{"compound": "CsCuO", "space_group": "Cmcm", "method": "r2SCAN+rVV10", "volume of the unit cell [Å³]": 302.3, "number of atoms in the cell": 12}
{"compound": "Ge3STe2", "space_group": "Cm", "method": "DFT-PBEsol", "cell volume [Å³]": 284.8, "number of atoms in the cell": 12}